hexagonal Sr<sub>2</sub>NiCu(10-10) in P6<sub>3</sub>/mmc, film thickness 10.8 Å by vdW-DF3-opt2 → work function 3.17 eV
orthorhombic bismuth metasilicate (Bi<sub>2</sub>SiO<sub>5</sub>) in Cmc2<sub>1</sub> by G0W0 from r2SCAN (with r2SCAN's spin-orbit coupling added) → theoretical spin-orbit-corrected G0W0 minimum direct gap 4.23 eV, lowest direct bandgap relative to the fundamental bandgap (one-shot GW with spin-orbit interaction) 0.10 eV
monoclinic TiZr<sub>2</sub>S<sub>5</sub>Se in Cm, under biaxial strain of -1.5% in the (001) plane by r2SCAN+D3(BJ) → theoretical E<sub>g</sub> 0.57 eV
tetragonal CaY<sub>2</sub>Sc in P4/mmm by DFT (r2SCAN) → C11 65.0 GPa, C12 6.1 GPa, C13 30.5 GPa, C33 44.6 GPa, C44 29.1 GPa, C66 22.2 GPa
RbNa2H3 in Immm by DFT (LDA) (remark: doubtful) → hole effective mass (harmonic mean over directions) 1.458 m_e
monoclinic Cs<sub>2</sub>Ca<sub>3</sub>F<sub>8</sub> in C2/m by hybrid DFT (HSE06) → theoretical E<sub>g</sub> 8.06 eV
Al1 Gd3 Mn1 S7 in P63 by DFT (r2SCAN) → shear modulus μ 36.6 GPa, Young modulus 91.9 GPa, Poisson's ratio 0.26, density 5.09 g/cm³, bulk modulus 62.9 GPa, universal elastic anisotropy index 0.17
monoclinic BaIr<sub>2</sub>Ge<sub>2</sub> in P2<sub>1</sub>/c by DFT (r2SCAN) → average volume per atom 21.9 A^3/atom